With r2SCAN+rVV10, we obtain for Br8 I2 Pa1 Rb1 (space group P-1) an average net Bader charge per Rb atom of 0.86 e, an average net Bader charge per Pa atom of 2.42 e, an average net Bader charge per I atom of 0.18 e and an average net Bader charge per Br atom of -0.45 e.
Calculations on Ba₆Ge₂₅ clathrate with HSE06+D3 yield an E_f of -0.3 eV per atom.
Calculations on radium strontium selenide (RaSr₅Se₆) (space group C2/m) with r2SCAN+rVV10 yield an average atomic basin volume of radium from Bader analysis of 30.7 Å3, an average atomic basin volume of strontium from Bader analysis of 19.9 Å3 and an average atomic basin volume of selenium from Bader analysis of 42.1 Å3.
Calculations on the (211) facet of zirconium nickel arsenide (ZrNi₄As₂) (space group P4₂/mnm) with r2SCAN yield a work function Φ of 4.5 eV.
Calculations on pyrochlore Mn₂In₂O₇ with r2SCAN+U yield a magnetization M of 0.5 μB per atom.
With r2SCAN+rVV10, we obtain for the L12 NbRh₃(100)/fcc Cu(100) interface, fit 2 a work of separation W_sep of 3.72 J m⁻², a smallest cross-interface atomic separation of 2.46 Å and a CPD of 0.423 eV.
With r2SCAN+rVV10, we obtain for H7 N2 O4 P1 (space group P2₁2₁2₁) an electron mass parallel to the c-axis of 0.55 m₀, an effective electron mass in the a direction of 0.63 m₀ and an electron effective mass along [010] of 1.4 m₀.
With r2SCAN+rVV10, we obtain for a-Ta₂O₅–SiO₂–BaO (56.2 mol% Ta₂O₅, 26.6 mol% SiO₂, 17.2 mol% BaO) (remark: a learned potential made the glass) a gravimetric density of 6.531 g/cc, an elastic modulus of 78.233 GPa, an average cation coordination number of 5.705, an average bond length d_avg of 2.072 Å and a formation energy of -3.064 eV per atom.
Calculations on the Er-Ni-Sn compound ErNiSn₄ (space group Cmmm) with r2SCAN yield an E_f of -0.3 eV per atom.
Calculations on zinc indium aluminum sulfide (ZnInAlS₄) (space group R3m) with HSE06+D3 (remark: relaxed again to a c axis 10% shorter than its try's, with a line 89% as strong at 300 cm⁻¹) yield a frequency ω of the mode with the highest IR intensity at the HSE06 level of 493 cm-1.
Experiment gives Bi2S3 (Pnma) a cohesive energy of 2.89 eV per atom (heats of formation). Experiment gives Bi2S3 (orthorhombic, Pnma) a density of 6.78 g/cm³ (298 K). Calculations on Bi2S3 (space group P21/m) (no spin) with r2SCAN+rVV10 yield a volumetric mass density of 6.60 g/cc and an atomization energy per atom of 3.27 eV per atom.
With PET-OMAD-S (machine-learned potential), we obtain for zinc(II) oxide (ZnO) ((10-10) biaxial strain, ε = -3%) a lowest zone-center optical phonon frequency (negative if imaginary) of 77.83 cm-1.
Calculations on scandium gallium vanadium oxide (Sc₂GaVO₆) (space group R3) with r2SCAN+U yield a magnetization M of 0.0 μB per atom.
Calculations on hcp titanium ((11-20) biaxial strain, ε = +1%) with HSE06 yield a density of states within about 0.2 eV of the Fermi energy of 0.526 states/eV per atom and a mean Fermi speed of 4.701 10⁵ m/s.
With r2SCAN+rVV10, we obtain for the cubic NaCl(100)/scheelite-type SrZnF₄(001) interface a work of separation W_sep of 0.669 J m⁻², a smallest cross-interface atomic separation of 2.19 Å and an interface dipole Δ of -0.553 eV.
Calculations on Pt_Fe in Fe-Mn-Al compound FeMnAl₂ (space group P4/mmm) (1 of 8 replaced) with SevenNet-l3i5 (machine-learned potential) yield a substitutional energy of -0.9 eV.
With r2SCAN + SOC, we obtain for the Mn-Co-Ru-Sn compound MnCoRuSn (space group F-43m) a Co orbital moment for magnetization along [110] of 0.043 μB and a Ru orbital moment for magnetization along [110] of -0.001 μB.
Calculations on the Sc-Ir-Zn-Ga compound ScIrZnGa (space group F-43m) with r2SCAN yield a calculated band gap of 0.0 eV.
Calculations on the monoclinic Nb₆C₅(021)/anti-ThCr2Si2-type La₂BiO₂(103) interface with r2SCAN+rVV10 yield a work of separation W_sep of 2.18 J m⁻², a smallest cross-interface atomic separation of 2.02 Å and a CPD of 0.00 eV.
With PBEsol, we obtain for the U-Rh-In compound U₂Rh₂In (space group P4/mbm) a volume of 20 Å³ per atom.
With r2SCAN, we obtain for the Hf-Mn-Zn compound Hf₆MnZn₅ (space group Immm) a volume of 17 Å³ per atom.
Calculations on barium ytterbium oxide (BaYb₂O₄) (space group Pnma) with r2SCAN yield a modulus of rigidity of 66.4 GPa, a Young's modulus E of 170 GPa, a Poisson's ratio ν of 0.28, a volumetric mass density of 8.67 g/cc, a bulk modulus B of 129 GPa and a universal anisotropy index A^U of 0.14.
With r2SCAN, we obtain for Fe2MnSnN (space group P4/mmm) (remark: doubtful) a density of states within about 0.4 eV of the Fermi energy of 0.647 states/eV per atom, a DOS spin polarization near E_F of -55.59 %, a G_VRH of 40.76 GPa, an E_Hill of 109.5 GPa, a C11 of 232.3 GPa and a C12 of 90.94 GPa.
Calculations on Bi3 Se1 Te2 (space group P-3m1) with r2SCAN+rVV10 yield a DOS at E_F with SOC of 0.08 per eV per atom.
With HSE06, we obtain for RbCuTe3 (space group C2/c) a volumetric mass density of 5.00 g/cc and an energy relative to competing phases of 134 meV per atom.
With r2SCAN, we obtain for C1 Sb1 Sc3 (space group Cmmm) a DOS at E_F with SOC of 0.50 per eV per atom.
Calculations on the Ti-Nb-Mo compound TiNbMo₂ (space group P4/mmm) with r2SCAN yield an average net Bader charge per Ti atom of 1.14 e, an average net Bader charge per Nb atom of 0.46 e and an average net Bader charge per Mo atom of -0.80 e.
With r2SCAN, we obtain for the Sr-Ca-Y-Rh compound SrCa₂YRh (space group P4/mmm) a volume of 35 Å³ per atom.
Calculations on BaLa2Co3O9 (space group Cm) with r2SCAN+U yield a magnetization M of 0.0 μB per atom.
Calculations on B1 Ga3 N2 P2 (space group P3m1) (P = 3 GPa) with r2SCAN yield a volume strain ε_V of -2.383 %.
With LAK, we obtain for D019 Ni₃Sn a spectral reflectance at 589 nm of 60.00 %, a real part of the complex refractive index at 589 nm of 2.302, a k at 589 nm of 3.481, a real part of the complex refractive index at 193 nm of 1.609 and a k at 193 nm of 1.888.
Calculations on lanthanum magnesium molybdenum oxide (La₄MgMo₂O₁₂) (space group P-1) with r2SCAN+U yield an E_f of -3.1 eV per atom.